First-principles data

- orthorhombic FePdAsCl (#25): PBEsol (remark: another spin order may be lower) net moment 2.93 μB per formula unit
- tetragonal LiCd$_{2}$Zn$_{2}$AlS$_{6}$ (#122): r²SCAN+rVV10 net moment 0.00 μB per formula unit
- orthorhombic VNbO$_{4}$ (#65): HSE06 (remark: other calculations of this phase find no net moment) net moment 2.00 μB per formula unit
- BaIr2Al2 (P4/nmm): r²SCAN+rVV10 net moment 0.00 μB per formula unit
- orthorhombic Li$_{7}$Ba$_{2}$Au (#38): PBEsol net moment 0.00 μB per formula unit
- Co4PtAl3 (P4mm): r2SCAN (remark: another spin order may be lower) net moment 5.67 μB per formula unit
- tetragonal ZnIn$_{2}$GeN$_{4}$ (#111): r²SCAN+rVV10 net moment 0.00 μB per formula unit
- tetragonal IrIn$_{5}$ (#140): r²SCAN+rVV10 net moment 0.00 μB per formula unit
- Ru2Si (Pnma): r2SCAN net moment 0.00 μB per formula unit
- monoclinic Li$_{3}$V$_{3}$TiO$_{8}$ (#14): PBE+U net moment 0.00 μB per formula unit
- Mn2Rh2SbIn3 (Pm): RPBE net moment 0.00 μB per formula unit
- tetragonal LiAlGeSe$_{4}$ (#82): r²SCAN+rVV10 net moment 0.00 μB per formula unit
- β-Al$_{2}$TiO$_{5}$ (#63): r²SCAN+rVV10 net moment 0.00 μB per formula unit
- hexagonal V$_{2}$MoSe$_{6}$ (#187): HSE06 (remark: another spin order may be lower) net moment 2.00 μB per formula unit
- orthorhombic UAu$_{2}$ (#63): PBEsol (remark: another spin order may be lower) net moment 2.62 μB per formula unit
- ErPt (Pnma): PBEsol (remark: other calculations of this phase find no net moment) net moment 2.60 μB per formula unit
- MnFe4 (I4/mmm): PBEsol (remark: doubtful; another spin order may be lower) net moment 6.92 μB per formula unit
- MgNi2O4 (I41/amd): r2SCAN net moment 2.00 μB per formula unit
- NdCu2GeP (I4mm): PBEsol (remark: another spin order may be lower) net moment 3.47 μB per formula unit
- monoclinic Bi$_{3}$AsSe$_{3}$ (#11): r2SCAN net moment 0.00 μB per formula unit
- Y2ZnF8 (P21/c): r2SCAN net moment 0.00 μB per formula unit
- tetragonal Y$_{2}$Pd$_{2}$Pb (#127): r2SCAN net moment 0.00 μB per formula unit
- tetragonal WFe$_{2}$Al (#139): PBE net moment 0.00 μB per formula unit
- monoclinic Ca$_{5}$Mn$_{3}$As$_{2}$F$_{10}$ (#8): r²SCAN+U (remark: the magnetic order is undecided) net moment 5.0 μB per formula unit
- orthorhombic CaCo$_{2}$RuB$_{2}$ (#65): r2SCAN net moment 0.00 μB per formula unit
- rhombohedral AgNiF$_{3}$ (#167): r²SCAN+U net moment 0.00 μB per formula unit
- Fe2GaC (P-6m2): r2SCAN net moment 0.00 μB per formula unit
- tetragonal Ta$_{2}$Ru$_{4}$ZnSi (#123): r²SCAN+rVV10 net moment 0.00 μB per formula unit
- MnAu6CdAg (Cm): HSE06 (remark: another spin order may be lower) net moment 4.66 μB per formula unit
- cubic double perovskite Ba$_{2}$HoTaO$_{6}$: r2SCAN (remark: 4f moments left out) net moment 0.00 μB per formula unit